DFT results

Calculations on IrMgNd4 (110) (space group #216) (top layer Mg, then Ir, 5 Nd and Nd6Mg2Ir2) with DFT-r2SCAN yield an outward shift δz of outer Mg atoms with respect to mid-slab of -0.09 Å.
Calculations on ZnHgS2 (space group #122) with r2SCAN+rVV10 yield a ΔEf of -0.58 eV atom⁻¹.
With r2SCAN+U, we obtain for a neutral missing oxygen atom in NiThB2O6 (space group #148) (O-rich) a formation energy of 7.58 eV.
Calculations on NiAs-type CrTe with RPA@PBEsol (remark: doubtful: it includes the strain energy of another functional's geometry) yield a ΔEf of -0.19 eV atom⁻¹.
With DFT-r2SCAN, we obtain for Pd3Mg (space group #225) a R(450 nm) of 54 %, a R(550 nm) of 61 %, a R(633 nm) of 64 % and a R(650 nm) of 63 %.
Calculations on neutral interstitial nitrogen in SnInMg14 (space group #123) (32-atom supercell) with TM yield a density of states within about 0.4 eV of the Fermi energy of 0.405 states/eV per atom.
With r2SCAN+U, we obtain for NiEr2BaO5 (space group #71) (at T = 300 K) an intragranular κ_lat along the a axis (grain size 100 nm) of 3.3 W m-1 K-1, a lattice thermal conductivity along the b axis within a single 100 nm grain of 3.0 W m-1 K-1 and a phonon thermal conductivity in the c direction inside one 100 nm grain of 2.2 W m-1 K-1.
With DFT-r2SCAN, we obtain for CoZn2O3 (space group #44) a modulus of elasticity in shear of 39 GPa and a Young's modulus of 107 GPa.